{"formula": "monoclinic PaSnSe₃", "sg": "P2₁/m", "xc": "r2SCAN+rVV10", "valence-band separation Ev1 − Ev2 within the VBM spin channel [eV]": 0.00}